Within rVV10, Sn2CdS3 (space group I4/mmm) is found to have a unit cell volume of 292.6 Å³ and a number of atoms in the cell of 12.
Within r²SCAN+rVV10, Co2BPSe6 (space group P-1) is found to have a unit cell volume of 378.0 Å³, a number of formula units Z of 2 and a volume per atom of 18.90 Å³.
Within MACE-MPA-0 (machine-learned potential), cubic perovskite SrHfO3 is found to have a unit cell volume of 70.99 Å³ and a number of formula units Z of 1.
Within PBEsol, SrCaO2 (space group P4/mmm) is found to have a unit cell volume (4 atoms) of 61.54 Å³.
Hf2AgCu (space group P4mm) was studied in MACE-MPA-0 (machine-learned potential), where its unit cell volume (4 atoms) equals 72.54 Å³ and its volume per atom equals 18.14 Å³.
La(CN2)F (space group Cmcm) was studied in r2SCAN, where its unit cell volume (20 atoms) equals 265.6 Å³.
YInN2 (space group R-3m) was studied in PBE, where its unit cell volume (hexagonal axes, Z = 3) equals 166.1 Å³.
Fe2CoPd (space group P-6m2) was studied in MACE-MPA-0 (machine-learned potential), where its unit cell volume (Z = 1) equals 51.85 Å³.
GaAlN2 (space group R3m) was studied in PET-OMAD-S (machine-learned potential), where its unit cell volume (hexagonal axes) equals 131.2 Å³, its number of atoms in the cell equals 12 and its volume per atom equals 10.94 Å³.
Within r²SCAN+rVV10, K2SnSbH (space group P2_1/m) is found to have a unit cell volume of 312.1 Å³, a number of formula units Z of 2 and a volume per atom of 31.21 Å³.
Cu3Au3InSn (space group Pmm2) was studied in LDA, where its unit cell volume equals 133.7 Å³ and its number of formula units Z equals 1.
Sb2O2Te (space group I4/mmm) was studied in r2SCAN, where its unit cell volume equals 186.9 Å³, its number of atoms in the cell equals 10 and its volume per atom equals 18.69 Å³.
Cr3Si-type V3Ni was studied in r2SCAN, where its unit cell volume (8 atoms) equals 99.92 Å³.
CdHg6SeS6 (space group Imm2) was studied in r2SCAN, where its unit cell volume (Z = 2) equals 739.6 Å³ and its volume per atom equals 26.42 Å³.
Ac2H3As3O9 (space group Pnma) was studied in r2SCAN, where its unit cell volume (68 atoms) equals 979.9 Å³.
Al4N3P (space group P3m1) was studied in HSE06, where its unit cell volume (Z = 1) equals 99.41 Å³.
Cs8Au8CrI15Br8 (space group P1) was studied in r²SCAN+rVV10, where its unit cell volume (Z = 1) equals 1527 Å³.
ZrSn3S8 (space group R-3m) was studied in PBE, where its unit cell volume (hexagonal axes, 36 atoms) equals 881.9 Å³.
Within PET-MAD-S 1.6+D3(BJ) (machine-learned potential), rhombohedral S (space group R-3) (remark: doubtful: it relaxed to a cell whose proportions differ from the given one's by over 8%) is found to have a unit cell volume (hexagonal axes, 18 atoms) of 426.3 Å³.
Within PBE+D3(BJ), TiW2MoS8 (space group P3m1) is found to have a unit cell volume of 210.4 Å³ and a number of atoms in the cell of 12.
CuCl (space group P3_121) was studied in r2SCAN, where its unit cell volume equals 127.3 Å³ and its number of atoms in the cell equals 6.
Within r2SCAN, Sc4Mo4Sn3Ge (space group I4mm) is found to have a unit cell volume of 470.2 Å³ and a number of atoms in the cell of 24.
Within r2SCAN, ThV2O6 (space group Cmmm) is found to have a unit cell volume (Z = 4) of 435.2 Å³.
ScAl2N3 (space group Cm) was studied in PET-OMat-S (machine-learned potential), where its unit cell volume (Z = 4) equals 285.5 Å³.
Within r²SCAN+rVV10, UMnAsN (space group P4/nmm) is found to have a unit cell volume (Z = 2) of 134.5 Å³.
Within r2SCAN, CsK2Au3Br6 (space group C2/m) is found to have a unit cell volume (24 atoms) of 1157 Å³ and a volume per atom of 48.20 Å³.
Hf2Ti2AlN3 (space group P6_3/mmc) was studied in r2SCAN, where its unit cell volume (Z = 2) equals 199.7 Å³.
Cd4ZnS4Te (space group I-4m2) was studied in PBEsol, where its unit cell volume (20 atoms) equals 503.4 Å³ and its volume per atom equals 25.17 Å³.
Within r²SCAN+D4, rock-salt LuS (space group Fm-3m) is found to have a unit cell volume of 151.9 Å³ and a number of atoms in the cell of 8.
BaSrCoNiO6 (space group F-43m) was studied in PBEsol, where its unit cell volume equals 448.0 Å³, its number of formula units Z equals 4 and its volume per atom equals 11.20 Å³.
TlCrO2 (space group R-3m) was studied in r²SCAN+U+rVV10, where its unit cell volume (hexagonal axes) equals 154.9 Å³ and its number of formula units Z equals 3.
Within PET-OMat-S (machine-learned potential), Si3Ge5 (space group Pm) is found to have a unit cell volume of 358.3 Å³ and a number of formula units Z of 2.